Computed values

BaVO2(SeO3)F (Pbca, orthorhombic)
functional: r2SCAN
energy offset between the first and second valence bands: 0.00 eV

BaAg2HfS4 (I222)
functional: r2SCAN+rVV10
energy offset between the first and second valence bands: 1.78 eV